DFT results

Task: estimate the r2SCAN meta-GGA result for CaHfIrO6 in P-31c.
Answer: principal EFG component Vzz at the O site 7.55 ×10²¹ V/m², ηQ(O) 0.15, absolute value of the nuclear quadrupole coupling constant of oxygen 4.67 MHz and highest O NQR frequency 1.40 MHz

Task: estimate the r2SCAN+rVV10 result for PbHS in P21/c.
Answer: principal EFG component Vzz at the Pb site -28.6 ×10²¹ V/m², ηQ(Pb) 0.04, principal EFG component Vzz at the H site 3.03 ×10²¹ V/m², ηQ(H) 0.00, absolute value of the nuclear quadrupole coupling constant of hydrogen 0.209 MHz and highest H NQR frequency 0.157 MHz